| Crystal | Symmetry | Functional | Result |
|---|---|---|---|
| tetragonal KNaLiVSe4 | I-4 | r2SCAN+D3(BJ) | unit cell volume (16 atoms) 424.5 Å³ |
| trigonal MgBe2Zn3Te6 | P3m1 | DFT (r2SCAN) | unit-cell volume 328.6 Å³; number of formula units Z 1; volume per atom 27.39 Å³ |
| tetragonal Li2Th3Sb2O4 | I4/mmm | DFT (PBEsol) | unit cell volume 395.8 Å³; number of atoms in the cell 22; volume per atom 17.99 Å³ |
| tetragonal ScRu2Co | P4/mmm | DFT (PBEsol) | cell volume 54.91 Å³; number of formula units Z 1; volume per atom 13.73 Å³ |
| monoclinic MnIn31As31Se | Cm | r2SCAN+rVV10 | cell volume V 3590 Å³; number of atoms in the cell 128 |
| orthorhombic Li2PdO2 | Immm | DFT (r2SCAN) | cell volume 103.0 Å³; number of atoms in the cell 10 |
| orthorhombic NaSrTa2O6 | Cmmm | DFT (PBEsol) | unit-cell volume (20 atoms) 250.6 Å³; volume per atom 12.53 Å³ |
| monoclinic ordered Hf0.6Ti0.4Se2 | C2/m | HSE06+D3 | volume of the conventional unit cell (30 atoms) 727.9 Å³ |
| tetragonal Nb3B2 | P4/mbm | DFT (PBEsol) | unit cell volume 124.3 Å³; number of atoms in the cell 10 |
| orthorhombic Ca2IrRhN2 | Pmmm | DFT (r2SCAN) | cell volume V (Z = 1) 97.30 Å³ |
| tetragonal PbThV2O8 | I-4m2 | DFT (r2SCAN) | volume of the unit cell 361.2 Å³; number of atoms in the cell 24 |
| trigonal ScGe2GaTe5 | P3m1 | rVV10 | unit cell volume (Z = 1) 265.4 Å³ |